DFT (r2SCAN) run on HfSnGe2O7 (C2) finished: theoretical lowest direct bandgap including spin-orbit interaction = 3.34 eV
DFT (LDA) run on MnFe5Ga4 (P4/mmm) finished: mean density of states in a window of roughly ±0.2 eV centred on EF = 1.218 states/eV per atom, spin polarization around the Fermi energy = -16.94 %, largest atomic spin magnetic moment = 1.896 μ_B
r²SCAN+D3(BJ) run on beryllium sulfide (P-3m1), (0001) plane strained biaxially by -2% finished: strain energy = 9.095 meV/atom, mean in-plane stress (negative in compression) = -4.861 GPa
DFT (r2SCAN) run on ScNiGe3 (Cmmm) finished: interband ε2 at 0.5 eV = 33, interband ε2 at 0.75 eV = 25, interband ε2 at 1 eV = 22, interband ε2 at 1.25 eV = 29, interband ε2 at 1.5 eV = 29, interband ε2 at 2 eV = 26
HSEsol run on MgCdSn2P2As2 (P1), +1.5% uniaxial strain along [100] finished: frequency of the lowest Γ-point optical mode (negative values denote imaginary frequencies) = 62.42 cm⁻¹
DFT (r2SCAN) run on skutterudite-type nickel triphosphide(310) surface, without spin polarization finished: WF = 5.1 eV
DFT (r2SCAN) run on MoNi6Sb (Pmm2) (remark: metallic, and in good metals electrons carry most of the heat) finished: B/G ratio = 2.89, longitudinal acoustic velocity = 5.70 km s⁻¹, transverse elastic wave velocity vt = 2.77 km s⁻¹, vm = 3.11 km s⁻¹, Debye temperature θD = 405 K, minimum lattice thermal conductivity κ_min = 1.2 W/(m K)
DFT (r2SCAN) run on Y2Au5Al8Si2 (Cmmm) finished: ρλ figure of merit along the worst transport axis = 31.5 ×10⁻¹⁶ Ω m²
hybrid DFT (HSE06) run on amorphous Y2O3, Zr(Y), site-averaged (remark: this method missed its lab check; a learned potential made the glass; only 2 of 6 sites gave a value) finished: vertical defect level above Ev, charge state -1 to 0 = 3.94 eV, vertical CTL (-1 → 0) depth from the CBM = 1.32 eV
DFT (r2SCAN) run on CeOs4B4 (P42/n), (001) surface, ending in Os2B2 over Ce finished: surface formation energy = 3.1 J/m2
r²SCAN with HSE06 band edges run on Hf7ZrO16 (P1), F(O), Wyckoff 1a (0.19, 0.55, 0.4), at the chemical potential limit that most favors the defect finished: formation energy at the VBM for charge state +1 = -4.28 eV, formation energy at the VBM for charge state -1 = 6.58 eV
r²SCAN+rVV10 run on CuP4S3I (Cmce) finished: B0 = 15 GPa
r²SCAN+rVV10 with HSE06 band edges run on F-43m GaSb(100)/P4/nmm BiOF(001) heterojunction finished: valence band offset ΔEv (positive if lower in BiOF) = 4.15 eV
DFT (r2SCAN) run on TaNi2Cu (I4/mmm) finished: CIELAB lightness L* = 79, CIE 1976 a* coordinate = 1, CIELAB b* (+ yellow, − blue) = 4, chroma in the CIE L*a*b* colour space = 4
hybrid DFT (HSE06) run on β-silicon nitride, C(N)–O(i) center (remark: the host may rearrange around C_N–O_i(-3); the host may rearrange around O_i(-2)) finished: E_bind (positive = bound) for (C(N)-O(i))³⁻ from C(N)⁻ + O(i)²⁻ = -0.78 eV
DFT (r2SCAN) run on ZrNbO4F (Pmma) finished: effective mass of electrons = 0.55 m0
vdW-DF3-opt1 run on BaPdRhGe2 (I-4m2), in the unit cell of BaCoRhGe2 finished: mean density of states in a window of roughly ±0.2 eV centred on EF = 0.641 states/eV per atom
hybrid DFT (HSE06) run on Sr2SnSe4 (Ama2) finished: theoretical band gap Eg = 2.9 eV
DFT (r2SCAN) run on YScZr2Sb2 (I4mm) finished: C_abs/V of a small sphere in water (400–700 nm) = 17 μm²/μm³, C_abs/V of a small sphere in water (700–1350 nm) = 7.5 μm²/μm³
r²SCAN with HSE06 band edges run on CdZn3S4 (P-43m), Li on Zn's site (remark: further charges may be stable) finished: unpaired-spin count for q = 0 = 1, unpaired-spin count for q = -1 = 0.00
DFT (r2SCAN) run on CaGdAl3O7 (P2_1) finished: magnetic polarization J = 0.54 T
DFT (r2SCAN) run on K2HgSiSSe3 (Cm) finished: strong-absorption edge at α = 10 × 10⁴ cm⁻¹ = 2.264 eV, reflectivity at 589 nm = 24.68 %, RI at 589 nm = 2.962, extinction coefficient at 589 nm = 0.181, RI at 193 nm = 2.233, extinction coefficient at 193 nm = 1.245
MACE-MPA-0 (machine-learned potential) run on MgHf5Ni6 (Immm) finished: ΔEf = -0.4 eV/atom
hybrid DFT (HSE06) run on Y3CuSnS7 (P63) finished: frequency of the lowest Γ-point optical mode (negative values denote imaginary frequencies) = 45.88 cm⁻¹
HISS run on B4Al3NP6 (R3m) finished: theoretical Eg (direct) = 1.551 eV
DFT (r2SCAN) run on V2IrPd (P4/mmm) finished: width of the photon-energy range with hyperbolic dispersion = 0.00 eV, average interband dielectric loss factor ε″ over the 800–2500 nm band = 49
DFT (r2SCAN) run on Sr2SnGe (Amm2) finished: shear modulus G = 26.9 GPa, tensile modulus = 65.7 GPa, transverse contraction ratio = 0.22, calculated density = 4.77 g cm⁻³, bulk modulus B = 39.0 GPa, elastic anisotropy index Aᵁ = 0.18
r²SCAN + SOC run on lithium hexafluorophosphate (R-3), hole carriers (remark: The holes are so heavy that they may hop rather than move in bands, which the calculation assumes) finished: absolute Seebeck coefficient S(T = 300 K) at doping level N = 1e+18 cm⁻³ = 913 uV/K, absolute Seebeck coefficient S(T = 300 K) at doping level N = 1e+19 cm⁻³ = 714 uV/K, absolute Seebeck coefficient S(T = 300 K) at doping level N = 1e+20 cm⁻³ = 516 uV/K, absolute Seebeck coefficient S(T = 300 K) at doping level N = 1e+21 cm⁻³ = 316 uV/K
PET-OMat-S (machine-learned potential) run on Ir3Ga2Al (P4/mmm) finished: frequency of the lowest Γ-point optical mode (negative values denote imaginary frequencies) = 66.71 cm⁻¹
r²SCAN+rVV10 with HSE06 band edges run on Y2MgSe4 (Fd-3m), Mg(Y), growth conditions giving the lowest defect formation energy (remark: further charges may be stable) finished: formation energy at the VBM for charge state +1 = 1.68 eV, formation energy at the VBM for charge state 0 = 1.32 eV, formation energy at the VBM for charge state -1 = 1.75 eV
DFT (r2SCAN) run on AcZrRuO6 (P312) finished: formation energy relative to the convex hull = 25 meV/atom, atomization energy per atom = 6.35 eV/atom, calculated density = 6.43 g cm⁻³, energy of formation including the spin-orbit interaction = -2.728 eV/atom
r²SCAN+D3(BJ)-ATM run on Sc4In3AlN8 (Pmm2), P(N) (site 3 of 6), substituted fraction x = 1/16 finished: substitutional energy = 3.3 eV